MgB₇(011) [Imma] on an InAs(110) [F4̄3m] substrate | r²SCAN+rVV10 | work of separation: 1.69 J/m² | shortest distance across: 2.14 Å | interface dipole: 0.906 eV
C11H15N3O2 (C2/c) | r²SCAN+rVV10 | distance to the next valence band: 0.20 eV
BaMg₂Ni (#63) | r²SCAN | reflectance (450 nm): 61 % | reflectance (550 nm): 58 % | reflectance (633 nm): 57 % | reflectance (650 nm): 58 %
harmunite (calcium ferrite) | r²SCAN+U | hole mass (along b): 0.79 m_e | hole mass (along c): 2.5 m_e | hole mass (along a): 38 m_e
Ni₂Co₃O₈ (#12) | r²SCAN | volume: 9.2 Å³/atom
Mg2PtZn6 (P-3m1) | r²SCAN | volume: 16.1 Å³/atom
TlPt(SO₄)₂ (#12) | r²SCAN | formation energy: -1.14 eV/atom
Tl₂Ni₃Se₄ (#69) | r²SCAN | energy above hull: 9 meV/atom | cohesive energy: 3.52 eV/atom | density: 7.33 g/cm³ | formation energy with spin-orbit coupling: -0.348 eV/atom
Pt₄S₂Se₅Te (#156), point defect V_Se[0] (site 2 of 5), 36-atom host supercell | rVV10 | density of states within about 0.4 eV of the Fermi level: 0.354 states/eV per atom
Zr₂N (#164) | r²SCAN | volume: 16.4 Å³/atom
LiTaO₃ (lithium tantalate) (#62) | r²SCAN | quadrupole coupling size (Ta): 241 MHz | highest NQR line (Ta): 50.0 MHz
rhombohedral copper scandium oxide, point defect V_O | r²SCAN with HSE06 band edges (remark: further charges may be stable) | unpaired electrons (charge +2): 0.00 | unpaired electrons (charge +1): 1 | unpaired electrons (charge 0): 0.00 | unpaired electrons (charge -2): 0.00
BiIn₂SbTe₆ (#6) | rVV10 | formation energy: -0.20 eV/atom
C8H12IN3 (P-1) | r²SCAN+rVV10 | energy above hull: 191 meV/atom | cohesive energy: 4.48 eV/atom | density: 1.77 g/cm³ | formation energy with spin-orbit coupling: -0.081 eV/atom
Rb₃PbCr₂Br₉ (#8) | r²SCAN+U+rVV10 shifted to the HSE06 gap | refractive index at long wavelengths: 2.04 | electronic permittivity: 4.15 | refractive index at 589 nm: 2.44 | birefringence at long wavelengths: 0.031 | birefringence at 589 nm: 0.292 | onset of direct absorption at 1 per μm: 1.91 eV
Ba₆Bi₂NF (#225) | r²SCAN+rVV10 | nearest neighbours (Ba–N): 2.66 Å | nearest neighbours (Ba–F): 2.81 Å | nearest neighbours (Ba–Bi): 3.87 Å